First-principles data

m-hafnium oxide; hybrid DFT (HSE06); unit cell volume (12 atoms): 138.7 Å³
RhPtO4 in Cmmm; DFT (PBEsol); unit cell volume (Z = 2): 126.5 Å³